formula & space group & theory & result \\
\hline
Zn2GaPN4 & I-4, No. 82 & r2SCAN+rVV10 & cell volume V (16 atoms) 168.3 Å³ \\
LiCa6Ni3O12 & R-3, No. 148 & r²SCAN & cell volume V (hexagonal axes) 1468 Å³; number of formula units Z 6 \\
La2SnBr2 & R-3m, No. 166 & PET-OMat-S+D3(BJ) (machine-learned potential) & cell volume V (hexagonal axes, 15 atoms) 524.0 Å³ \\
Y2ZrRhPt2Zn3 & Amm2 & r²SCAN & cell volume V (18 atoms) 335.9 Å³ \\
scandium aluminate & C2/m, No. 12 & PET-OMat-S+D3(BJ) (machine-learned potential) & cell volume V 226.1 Å³; number of formula units Z 4; volume per atom 11.31 Å³ \\
Li5PS & P4/mmm & MACE-MPA-0 (machine-learned potential) & cell volume V (Z = 1) 100.5 Å³ \\
TiCoIrPt & P4222, No. 93 & r²SCAN & cell volume V 229.9 Å³; number of atoms in the cell 16 \\
molybdenum diselenide & P42/mnm, No. 136 & WC & cell volume V 125.3 Å³; number of atoms in the cell 6 \\
marcasite FeTe2 & Pnnm & optB88-vdW & cell volume V 129.6 Å³; number of formula units Z 2 \\
ScTa3N6 & Ibca, No. 73 & r²SCAN & cell volume V (Z = 8) 940.0 Å³; volume per atom 11.75 Å³ \\
LaLu5N6 & C2/m, No. 12 & SevenNet-l3i5 (machine-learned potential) & cell volume V (24 atoms) 343.1 Å³ \\
Pb2SiGeC2 & P3m1 & PBEsol & cell volume V 111.5 Å³; number of formula units Z 1; volume per atom 18.59 Å³ \\
Cs2TeI6 & Fm-3m & PBEsol & cell volume V 1565 Å³; number of atoms in the cell 36 \\
Heusler Co2FeSi & - & PET-OMat-S (machine-learned potential) & cell volume V 177.3 Å³; number of atoms in the cell 16; volume per atom 11.08 Å³ \\
Pd2Te & Cmc21, No. 36 & r²SCAN & cell volume V (24 atoms) 445.9 Å³; volume per atom 18.58 Å³ \\
NaDyTi2O6 & P21/m, No. 11 & r²SCAN & cell volume V (Z = 4) 438.0 Å³; volume per atom 10.95 Å³ \\